Simulation summary

C9H9ClCuN5 (space group P-1)
functional: r²SCAN+rVV10
elastic stiffness C24: -19.7 GPa
elastic stiffness C25: 6.0 GPa
elastic stiffness C26: -3.6 GPa
elastic stiffness C34: -38.7 GPa
elastic stiffness C35: 8.3 GPa
elastic stiffness C36: -5.1 GPa

Sr2CaBN3 (space group P4/mmm), N on B's site
functional: HSE06 hybrid DFT
remark: further charges may be stable
(0/-) thermodynamic transition level above the valence band edge: 1.52 eV
(0/-) thermodynamic transition level below the conduction band edge: 0.18 eV

CsAgTiCl6 (space group P312)
functional: r²SCAN+rVV10
electric field gradient Vzz at Ti: -0.28 ×10²¹ V/m²
EFG asymmetry parameter η at the Ti site: 0.14
unsigned quadrupole coupling constant (QCC) of Ti: 1.68 MHz
highest nuclear quadrupole resonance frequency of titanium: 0.360 MHz
electric field gradient Vzz at Cl: 8.04 ×10²¹ V/m²
EFG asymmetry parameter η at the Cl site: 0.40

InAlSeS2 (space group Cmc2_1)
functional: r²SCAN+rVV10
mass-specific isochoric heat capacity at 298 K: 0.392 kJ/(kg K)

BaH2TeO2F4 (space group Pmn21)
functional: r2SCAN meta-GGA
bulk elastic modulus: 38 GPa

Cu5NiSn2 (space group R3m)
functional: DFT-LDA
remark: doubtful: it includes the strain energy of another functional's geometry
E_f: 0.0 eV per atom

LiScPdGe (space group P-43m)
functional: DFT-LDA
remark: doubtful: it includes the strain energy of another functional's geometry
energy difference ΔE with respect to the F-43m ordered configuration: 272.1 meV atom⁻¹

Cmcm ZrSi(111) on R-3m RbSmSe2(10-14)
functional: r²SCAN+rVV10
smallest cross-interface atomic separation: 2.79 Å
interface dipole potential: 0.88 eV

KPtO3 (space group R-3)
functional: r2SCAN meta-GGA
E_f: -0.9 eV per atom

CaNi2Rh3 (space group P6/mmm)
functional: r2SCAN meta-GGA
electric field gradient Vzz at Ca: 1.35 ×10²¹ V/m²
EFG asymmetry parameter η at the Ca site: 0.00
unsigned quadrupole coupling constant (QCC) of Ca: 1.33 MHz
highest nuclear quadrupole resonance frequency of calcium: 0.286 MHz
electric field gradient Vzz at Ni: 1.30 ×10²¹ V/m²
EFG asymmetry parameter η at the Ni site: 0.00

GaSbNAs (space group Pmn2_1)
functional: DFT (PBEsol)
lowest zone-centre optic mode frequency (negative when imaginary): -140.4 cm-1

Cs2Th(SH)2S2 (space group P-1)
functional: r²SCAN+rVV10 shifted to the HSE06 gap
zero-frequency electronic refractive index: 2.00
electronic dielectric constant: 3.98
index of refraction at 589 nm: 2.07
long-wavelength refractive-index anisotropy: 0.135
birefringence Δn at 589 nm: 0.164
νd: 18